First-principles data

Task: estimate the r2SCAN meta-GGA result for BaAuInSn2 (space group Imm2).
Answer: product of resistivity and electron mean free path along the least favourable axis 31.4 ×10⁻¹⁶ Ω m²

Q: What does r2SCAN meta-GGA give for Mn3Ca3N5 (space group #2)?
A: The energy above the convex hull is 47 meV per atom, the cohesive energy per atom is 4.49 eV/atom and the calculated density is 4.01 g/cm3.

Task: estimate the r2SCAN+rVV10 shifted to the HSE06 gap result for PaSrLi2Br8 (space group #2).
Answer: threshold energy for direct absorption of 1 per micrometer 4.64 eV, calculated energy difference ΔE (absorption onset minus band gap) 1.38 eV, threshold energy for direct absorption of 10 per micrometer 5.92 eV, absorption coefficient at 589 nm from direct transitions 0.00 per μm and ideal solar cell efficiency for a 0.5 μm thick absorber with direct absorption only 0.2 %

Q: What does r2SCAN meta-GGA give for AgZr3O (space group #221)?
A: The atomic volume is 17.6 Å³ per atom.